DFT results

When InSiP3 (space group No. 62) is calculated with DFT-r2SCAN, the mean vibrational frequency is 266 cm-1, the Debye temperature from the mean phonon frequency is 511 K, the largest phonon band gap is 55 cm-1, the ZPE is 49.5 meV/atom and the c_V(298 K) is 0.450 J/(g K). We ran DFT-r2SCAN on L21 Fe2TaAl and found that its mean phonon frequency ⟨ω⟩ for Fe atoms is 265 cm-1, its mean phonon frequency ⟨ω⟩ for Ta atoms is 161 cm-1 and its mean phonon frequency ⟨ω⟩ for Al atoms is 340 cm-1. We ran DFT-r2SCAN on Cs2Al2Sb2O7 (space group No. 164) and found that its mean phonon frequency ⟨ω⟩ for Cs atoms is 73 cm-1, its mean phonon frequency ⟨ω⟩ for Al atoms is 478 cm-1, its mean phonon frequency ⟨ω⟩ for Sb atoms is 166 cm-1 and its mean phonon frequency ⟨ω⟩ for O atoms is 437 cm-1. When VOF3 (space group P21/c) is calculated with r2SCAN+rVV10, the mean phonon frequency ⟨ω⟩ for V atoms is 386 cm-1, the mean phonon frequency ⟨ω⟩ for O atoms is 455 cm-1 and the mean phonon frequency ⟨ω⟩ for F atoms is 330 cm-1. We ran DFT-r2SCAN on SrCa(O2)2 (space group No. 5) and found that its mean phonon frequency ⟨ω⟩ for Sr atoms is 154 cm-1, its mean phonon frequency ⟨ω⟩ for Ca atoms is 220 cm-1 and its mean phonon frequency ⟨ω⟩ for O atoms is 371 cm-1. We ran DFT-r2SCAN on Mg2GaO2(BO3) (space group No. 55) and found that its mean phonon frequency ⟨ω⟩ for Mg atoms is 348 cm-1, its mean phonon frequency ⟨ω⟩ for Ga atoms is 231 cm-1, its mean phonon frequency ⟨ω⟩ for B atoms is 909 cm-1 and its mean phonon frequency ⟨ω⟩ for O atoms is 508 cm-1. We ran DFT-r2SCAN on Sr3TbRhO6 (space group No. 167) and found that its mean phonon frequency ⟨ω⟩ for Sr atoms is 144 cm-1, its mean phonon frequency ⟨ω⟩ for Tb atoms is 156 cm-1, its mean phonon frequency ⟨ω⟩ for Rh atoms is 250 cm-1 and its mean phonon frequency ⟨ω⟩ for O atoms is 387 cm-1. We ran r2SCAN+rVV10 on La3MnS6 (space group Cmc21) and found that its mean phonon frequency ⟨ω⟩ for La atoms is 105 cm-1, its mean phonon frequency ⟨ω⟩ for Mn atoms is 190 cm-1 and its mean phonon frequency ⟨ω⟩ for S atoms is 204 cm-1. When AlVSbO6 (space group No. 102) is calculated with r2SCAN+U, the mean phonon frequency ⟨ω⟩ for Al atoms is 397 cm-1, the mean phonon frequency ⟨ω⟩ for V atoms is 327 cm-1, the mean phonon frequency ⟨ω⟩ for Sb atoms is 240 cm-1 and the mean phonon frequency ⟨ω⟩ for O atoms is 499 cm-1. We ran DFT-r2SCAN on NaSCN (space group No. 62) and found that its mean phonon frequency ⟨ω⟩ for Na atoms is 156 cm-1, its mean phonon frequency ⟨ω⟩ for C atoms is 748 cm-1, its mean phonon frequency ⟨ω⟩ for N atoms is 534 cm-1 and its mean phonon frequency ⟨ω⟩ for S atoms is 226 cm-1. When LaMoN3 (space group No. 161) is calculated with DFT-r2SCAN, the mean phonon frequency ⟨ω⟩ for La atoms is 115 cm-1, the mean phonon frequency ⟨ω⟩ for Mo atoms is 250 cm-1 and the mean phonon frequency ⟨ω⟩ for N atoms is 469 cm-1. When LaRhIrO6 (space group No. 163) is calculated with DFT-r2SCAN, the mean phonon frequency ⟨ω⟩ for La atoms is 107 cm-1, the mean phonon frequency ⟨ω⟩ for Rh atoms is 250 cm-1, the mean phonon frequency ⟨ω⟩ for Ir atoms is 193 cm-1 and the mean phonon frequency ⟨ω⟩ for O atoms is 432 cm-1. We ran DFT-r2SCAN on MgMn5Se6 (space group No. 12) and found that its mean phonon frequency ⟨ω⟩ for Mg atoms is 200 cm-1, its mean phonon frequency ⟨ω⟩ for Mn atoms is 124 cm-1 and its mean phonon frequency ⟨ω⟩ for Se atoms is 129 cm-1. We ran r2SCAN+rVV10 on MgZnSe2 (space group No. 156) and found that its mean phonon frequency ⟨ω⟩ for Mg atoms is 263 cm-1, its mean phonon frequency ⟨ω⟩ for Zn atoms is 139 cm-1 and its mean phonon frequency ⟨ω⟩ for Se atoms is 147 cm-1. When L12 ScPt3 is calculated with DFT-r2SCAN, the mean phonon frequency ⟨ω⟩ for Sc atoms is 229 cm-1 and the mean phonon frequency ⟨ω⟩ for Pt atoms is 119 cm-1. We ran r2SCAN+rVV10 on InAlSnF6 (space group No. 8) and found that its mean phonon frequency ⟨ω⟩ for In atoms is 69 cm-1, its mean phonon frequency ⟨ω⟩ for Al atoms is 445 cm-1, its mean phonon frequency ⟨ω⟩ for Sn atoms is 108 cm-1 and its mean phonon frequency ⟨ω⟩ for F atoms is 286 cm-1.